When electron carriers in CaO$_4$Rh$_2$ in Pnma, orthorhombic is calculated with r2SCAN+SOC (remark: The undoped crystal's own electrons and holes change the coefficient by 10 μV/K or more up to 10¹⁸ per cm³ at 900 K, and the second set's often at heavier doping and lower temperature too. Those values hang on the gap, and on giving electrons and holes the same relaxation time. r2SCAN usually makes a gap too narrow. HSE06 gives these bands a gap of 2.76 eV), the highest power factor over relaxation time (300 K) is 9.7 ×10¹⁰ W/(m K² s), the highest power factor over relaxation time (600 K) is 22 ×10¹⁰ W/(m K² s) and the highest power factor over relaxation time (900 K) is 30 ×10¹⁰ W/(m K² s).
We ran HSE06+SOC on electrons in CdCN3H6Br3 in C2/c and found that its highest power factor over relaxation time (300 K) is 2.8 ×10¹⁰ W/(m K² s), its highest power factor over relaxation time (600 K) is 7.4 ×10¹⁰ W/(m K² s) and its highest power factor over relaxation time (900 K) is 13 ×10¹⁰ W/(m K² s).
When p-type transport in NSbSr$_3$ in P6$_3$/mmc, hexagonal is calculated with r2SCAN+SOC, the highest power factor over relaxation time (with a coefficient of at least 100 microvolt per K, 300 K) is 2.4 ×10¹⁰ W/(m K² s), the highest power factor over relaxation time (with a coefficient of at least 100 microvolt per K, 600 K) is 7.0 ×10¹⁰ W/(m K² s) and the highest power factor over relaxation time (with a coefficient of at least 100 microvolt per K, 900 K) is 15 ×10¹⁰ W/(m K² s).
We ran HSE06+SOC on p-type transport in HfS$_4$Sr$_2$ in Pbam, orthorhombic and found that its highest power factor over relaxation time (300 K) is 4.3 ×10¹⁰ W/(m K² s), its highest power factor over relaxation time (600 K) is 14 ×10¹⁰ W/(m K² s) and its highest power factor over relaxation time (900 K) is 24 ×10¹⁰ W/(m K² s).
We ran HSE06+SOC on electrons in Ag3AsS4 in Pmn21 and found that its highest power factor over relaxation time (with a coefficient of at least 100 microvolt per K, 900 K) is 8.5 ×10¹⁰ W/(m K² s).
When electrons in Sb2O2(SO4) in P21212 is calculated with r2SCAN+SOC, the highest power factor over relaxation time (300 K) is 14 ×10¹⁰ W/(m K² s), the highest power factor over relaxation time (600 K) is 31 ×10¹⁰ W/(m K² s) and the highest power factor over relaxation time (900 K) is 42 ×10¹⁰ W/(m K² s).
When electron carriers in CaGeN$_2$ in I$\bar{4}$2d, tetragonal is calculated with HSE06+SOC, the highest power factor over relaxation time (300 K) is 2.3 ×10¹⁰ W/(m K² s), the highest power factor over relaxation time (600 K) is 6.3 ×10¹⁰ W/(m K² s) and the highest power factor over relaxation time (900 K) is 11 ×10¹⁰ W/(m K² s).
When p-type transport in Li$_7$Sn$_2$ in Cmmm, orthorhombic is calculated with r2SCAN+SOC (remark: The undoped crystal's own electrons and holes change the coefficient by 10 μV/K or more up to 10²⁰ per cm³ at 300 K, up to 10²¹ at 600 K and up to 10²¹ at 900 K, and the second set's often at heavier doping and lower temperature too. Those values, of which some even have their sign reversed, hang on the overlap, and on giving electrons and holes the same relaxation time. r2SCAN can close a real gap. HSE06 gives these bands no gap), the highest power factor over relaxation time (900 K) is 0.0038 ×10¹⁰ W/(m K² s).